Computed values

[hybrid DFT (HSE06)] F in place of O at the interface of Pt(110) on β-Ga2O3(100), 1.89×10¹⁴ per cm² (remark: a lone dopant may differ; an idealized interface; the same calculation in r2SCAN failed its lab check on Si and Ge): electron Schottky barrier height shift, doped minus undoped = -0.40 eV
[DFT (r2SCAN)] Zn in place of Ga at the interface of NiAl(001) on GaAs(001), 1.56×10¹⁴ per cm² (remark: a nearly equal site gives another shift; a lone dopant may differ; an idealized interface; this method failed its lab check on Si and Ge): electron Schottky barrier height shift, doped minus undoped = 0.03 eV
[DFT (r2SCAN)] substitutional Al on the Si site at the C49-TiSi₂(010)/Si(001) interface, 1.69×10¹⁴ per cm² (remark: a nearly equal site gives another shift; an idealized interface; this method failed its lab check): electron Schottky barrier height shift, doped minus undoped = 0.20 eV
[DFT (r2SCAN)] chlorine interstitial defect at the junction of C49-TiSi₂(010) with silicon (001), 1.69×10¹⁴ per cm² (remark: another sort of site lies lower; a lone dopant may differ; an idealized interface; this method failed its lab check): electron Schottky barrier height shift, doped minus undoped = 0.18 eV
[DFT (r2SCAN)] interfacial Be occupying the Ga site at the Pd(001)/GaN(0001) contact, 0.71×10¹⁴ per cm² (remark: an idealized interface; this method failed its lab check on Si and Ge): electron Schottky barrier height shift, doped minus undoped = -0.02 eV
[hybrid DFT (HSE06)] Sb in place of Si at the interface of WSi2(110) on Si(001), 1.12×10¹⁴ per cm² (remark: a nearly equal site gives another shift; an idealized interface; the same calculation in r2SCAN failed its lab check): electron Schottky barrier height shift, doped minus undoped = -0.20 eV
[DFT (r2SCAN)] B in place of Si at the interface of Pt2Si(001) on Si(001), 0.84×10¹⁴ per cm² (remark: the Fermi level reaches a band edge; an idealized interface; this method failed its lab check): electron Schottky barrier height shift, doped minus undoped = 0.32 eV
[hybrid DFT (HSE06)] N in place of Si at the interface of C54-TiSi2(010) on Si(001), 1.35×10¹⁴ per cm² (remark: another sort of site lies lower; a nearly equal site gives another shift; an idealized interface; the same calculation in r2SCAN failed its lab check): electron Schottky barrier height shift, doped minus undoped = 0.32 eV